DFT results

CuIr3Ni2 in P3m1 | DFT (r2SCAN) | unit cell volume (6 atoms): 77.53 Å³ | volume per atom: 12.92 Å³
ordered In0.75Ga0.25P in P-43m | DFT-PBEsol | unit cell volume (8 atoms): 191.8 Å³ | volume per atom: 23.98 Å³